{"compound": "monoclinic FeCo3Zn3O8", "space_group": "C2/m", "method": "PBE+U", "conventional cell volume [Å³]": 312.9, "number of atoms in the cell": 30}
{"compound": "tetragonal In4AgAl3", "space_group": "P4/mmm", "method": "r2SCAN meta-GGA", "unit cell volume (8 atoms) [Å³]": 167.3, "volume per atom [Å³]": 20.91}
{"compound": "orthorhombic RbLa2CuSe4", "space_group": "Cmcm", "method": "r2SCAN meta-GGA", "volume of the unit cell (Z = 4) [Å³]": 948.5}
{"compound": "orthorhombic Al3GaP2As2", "space_group": "Amm2", "method": "r2SCAN meta-GGA", "unit cell volume (16 atoms) [Å³]": 346.1}
{"compound": "monoclinic Cd2Nb2O7 (cadmium niobate)", "space_group": "C2/m", "method": "DFT (PBEsol)", "volume of the unit cell (22 atoms) [Å³]": 333.1}
{"compound": "rhombohedral Mg2BO3F", "space_group": "R-3c", "method": "B3LYP", "unit cell volume (hexagonal axes) [Å³]": 669.7, "number of atoms in the cell": 42}
{"compound": "orthorhombic Hf2TiBi2", "space_group": "Cmc21", "method": "r2SCAN meta-GGA", "conventional cell volume (20 atoms) [Å³]": 453.0}
{"compound": "orthorhombic Ge5As4", "space_group": "Pnma", "method": "r2SCAN meta-GGA", "volume of the conventional unit cell (72 atoms) [Å³]": 2737}
{"compound": "tetragonal CaCuSiGe2", "space_group": "I4mm", "method": "r2SCAN meta-GGA", "volume of the unit cell [Å³]": 182.3, "number of atoms in the cell": 10}
{"compound": "rhombohedral PdCo3GeSi3", "space_group": "R3", "method": "r²SCAN+rVV10", "conventional cell volume (hexagonal axes) [Å³]": 279.8, "number of formula units Z": 3}
{"compound": "tetragonal RbRh2As2", "space_group": "I4/mmm", "method": "DFT (PBE)", "unit cell volume [Å³]": 232.0, "number of atoms in the cell": 10}
{"compound": "rhombohedral Pt4Au", "space_group": "R-3m", "method": "DFT (PBEsol)", "volume of the conventional unit cell (hexagonal axes) [Å³]": 231.0, "number of atoms in the cell": 15}
{"compound": "trigonal Cs2TcF6", "space_group": "P-3m1", "method": "r2SCAN meta-GGA", "unit cell volume [Å³]": 168.2, "number of atoms in the cell": 9, "volume per atom [Å³]": 18.69}
{"compound": "tetragonal Li2HCl", "space_group": "P4/mmm", "method": "DFT (PBEsol)", "conventional cell volume (4 atoms) [Å³]": 53.31}
{"compound": "tetragonal ScCoIrB2", "space_group": "I-4m2", "method": "r2SCAN meta-GGA", "cell volume [Å³]": 112.4, "number of atoms in the cell": 10, "volume per atom [Å³]": 11.24}
{"compound": "monoclinic MgCu7O8", "space_group": "Cm", "method": "SevenNet-l3i5 (machine-learned potential)", "remark": "doubtful: it relaxed to a cell whose proportions differ from the given one's by over 8%", "unit cell volume [Å³]": 373.4, "number of atoms in the cell": 32, "volume per atom [Å³]": 11.67}
{"compound": "trigonal ZrNb2Te6", "space_group": "P-31m", "method": "r²SCAN+D4", "cell volume V (Z = 1) [Å³]": 257.8}
{"compound": "tetragonal SrCuSi", "space_group": "I41md", "method": "PET-MAD-S 1.6 (machine-learned potential)", "unit cell volume [Å³]": 267.8, "number of atoms in the cell": 12}
{"compound": "orthorhombic ZnRh2SnO6", "space_group": "Pca21", "method": "r²SCAN+rVV10", "unit cell volume [Å³]": 848.8, "number of formula units Z": 8}
{"compound": "tetragonal Pb2GaSbO6", "space_group": "P4/mmm", "method": "DFT (PBEsol)", "cell volume [Å³]": 125.3, "number of formula units Z": 1}
{"compound": "CsAuI2", "space_group": "Pnma", "method": "r²SCAN+rVV10", "cell volume V [Å³]": 691.5, "number of formula units Z": 4}
{"compound": "Bi2Os2O7", "space_group": "Fd-3m", "method": "r2SCAN meta-GGA", "volume of the unit cell [Å³]": 1118, "number of atoms in the cell": 88, "volume per atom [Å³]": 12.70}
{"compound": "trigonal MgCdSe2", "space_group": "P3m1", "method": "PET-OMat-S (machine-learned potential)", "conventional cell volume [Å³]": 113.6, "number of formula units Z": 1}
{"compound": "SrPt2Zn9", "space_group": "I41/amd", "method": "r2SCAN meta-GGA", "unit cell volume (48 atoms) [Å³]": 781.0, "volume per atom [Å³]": 16.27}
{"compound": "Ti7AgGa2", "space_group": "P4/mmm", "method": "DFT (PBEsol)", "unit cell volume (Z = 2) [Å³]": 315.2, "volume per atom [Å³]": 15.76}
{"compound": "tetragonal KAuC2", "space_group": "P42/mmc", "method": "TPSS", "conventional cell volume (8 atoms) [Å³]": 213.4}
{"compound": "V5CuCo4", "space_group": "P4/mmm", "method": "PET-OMat-S (machine-learned potential)", "cell volume [Å³]": 118.9, "number of atoms in the cell": 10}
{"compound": "NaFeO3", "space_group": "R-3c", "method": "HSE06 hybrid DFT", "remark": "not the ground state", "unit-cell volume (hexagonal axes) [Å³]": 283.5, "number of formula units Z": 6}
{"compound": "hexagonal SrRuGe3", "space_group": "P63/mmc", "method": "r2SCAN meta-GGA", "cell volume [Å³]": 193.9, "number of formula units Z": 2, "volume per atom [Å³]": 19.39}
{"compound": "hexagonal CaCdGe", "space_group": "P-62m", "method": "DFT (PBEsol)", "volume of the unit cell (Z = 3) [Å³]": 199.2}
{"compound": "monoclinic Fe3PdAs4", "space_group": "Pm", "method": "r2SCAN meta-GGA", "unit cell volume [Å³]": 119.9, "number of atoms in the cell": 8, "volume per atom [Å³]": 14.99}
{"compound": "TbMn2B2", "space_group": "I4/mmm", "method": "HSE06 hybrid DFT", "remark": "not the ground state; doubtful", "cell volume [Å³]": 139.7, "number of formula units Z": 2}